First-principles data

## IrF3 in R-3c, No. 167
hybrid DFT (HSE06) results
calculated Eg: 3.23 eV

## chalcopyrite AgGaTe2
PET-MAD-S 1.6 (machine-learned potential) results
lowest zone-center optical phonon frequency (negative if imaginary): 33.87 1/cm

## Lu3Ga5O12 garnet
an estimate of Ce³⁺'s light (r2SCAN+U ΔSCF and a learned potential's force constants, scaled to measurement) results
predicted energy of the 5d–4f luminescence of Ce³⁺: 2.83 eV

## CsFeBP2O8(OH) in P21/c, No. 14
r2SCAN+U results
average iron spin moment with its induced spin polarisation included: 5 μ_B